* TlAg2GaF6 [R-3]: r2SCAN shifted to the HSE06 gap refractive index at long wavelengths 1.72, electronic permittivity 2.97, refractive index at 589 nm 1.76, birefringence at long wavelengths 0.030, birefringence at 589 nm 0.039, Abbe number 29
* Cs2PbF8 [C2/m]: r2SCAN distance to the next valence band 0.01 eV
* BaPt4In [F-43m, cubic]: PET-OMat-S (machine-learned potential) bulk modulus 119 GPa
* monoclinic AlNbO4, ruthenium substitutional on niobium, 1 of 6 replaced: r2SCAN net spin moment of the cell 3 μB, largest spin moment on one atom 1.522 μB